First-principles data

TiNaSe2 (space group #15) by PBEsol+DMFT => electronic heat capacity coefficient 24.412 mJ/(mol K²)
Al3Ni2Ti (space group #164) by PBEsol+DMFT => electronic heat capacity coefficient 9.240 mJ/(mol K²)